First-principles data

According to r2SCAN+rVV10, orthorhombic Zn4Se3S (Pmm2) has a K0 of 71 GPa.

At the HSE06+SOC level, AgCoS2 (R-3m) shows a σaa/τ at zero doping and T = 600 K of 6.1e-05 ×10¹⁸ per Ω m s, a σaa/τ at zero doping and T = 900 K of 0.0068 ×10¹⁸ per Ω m s, a ratio of c-axis electrical conductivity to relaxation time at 600 K without doping of 5.9e-05 ×10¹⁸ per Ω m s and a ratio of c-axis electrical conductivity to relaxation time at 900 K without doping of 0.0061 ×10¹⁸ per Ω m s.

At the r2SCAN meta-GGA level, tetragonal AgCuHgSiSe4 (I-4) shows a lowest zone-center optical phonon frequency (negative if imaginary) of 24.39 cm-1, an orientation-averaged phonon thermal conductivity at 300 K of 0.717 W m-1 K-1, a lattice thermal conductivity κL along c at 300 K of 0.606 W m-1 K-1 and a directionally averaged lattice thermal conductivity at 300 K without isotope scattering of 0.720 W m-1 K-1.

According to r2SCAN meta-GGA, tetragonal Sc5SiS4 (I4/m) has a ħω_ph at 50% of cumulative ρ(77 K) of 21 meV.

At the DFT (PBEsol) level, rhombohedral Ca2Rh3Zn (R-3m) shows a heat of formation of -0.44 eV/atom.

According to r2SCAN meta-GGA, ScMg5Pd4 (P4/mmm) has a volume of 17.2 A^3/atom.

At the r2SCAN meta-GGA level, monoclinic Ba2AgAl3 (Cm) shows a reflectivity for light of wavelength 450 nm of 45 %, a reflectivity for light of wavelength 550 nm of 49 %, a reflectivity for light of wavelength 633 nm of 47 % and a reflectivity for light of wavelength 650 nm of 48 %.

According to r2SCAN with HSE06 band edges, the point defect V_O in tetragonal tungsten(VI) oxide (P4/ncc) (Wyckoff position 4c at (0.25, 0.25, 0.5), growth conditions giving the defect its lowest formation energy) (remark: further charges may be stable; The perfect crystal gains by a distortion that a defect or a carrier set off in the larger supercell, so it is probably unstable at 0 K, and these numbers are for the undistorted form) has an energy of formation for net charge +2 with the electron chemical potential at the VBM of -4.57 eV, an energy of formation for net charge +1 with the electron chemical potential at the VBM of -2.23 eV and an energy of formation for net charge 0 with the electron chemical potential at the VBM of 0.12 eV.

At the r2SCAN meta-GGA level, CdBe2S2Se (Imm2) (+0.8% uniaxial strain along [100]) shows a lattice parameter a of 3.679 Å, a b-axis length of 11.31 Å, a cell length c of 5.305 Å, a mass density of 4.117 g/cm^3, an average nearest-neighbor distance of 2.200 Å and a smallest first-neighbour distance of selenium of 2.241 Å.

At the HISS level, tetragonal Mg2AgGaTe4 (I-42m) (+3% [001] uniaxial strain) shows a theoretical Eg^dir of 2.556 eV, an E(ε) − E(0) of 2.553 meV/atom and a uniaxial stress σ (positive in tension) of 0.891 GPa.

According to r2SCAN+D3(BJ)-ATM, NaPdO6Br (P312) has a lowest zone-center optical phonon frequency (negative if imaginary) of 173.9 cm-1, an average ε∞ of 5.115 and a long-wavelength index of refraction (isotropic average) of 2.262.

According to SevenNet-0 (machine-learned potential), trigonal Hg8SSe7 (P3m1) has an elastic stiffness constant C44 of 7.96 GPa, a Poisson's ratio νH in the Hill approximation of 0.401, a longitudinal sound speed in the polycrystalline material of 2.696 km/s, a transverse elastic wave velocity in the polycrystal of 1.096 km/s and a θD from elastic constants of 118.4 K.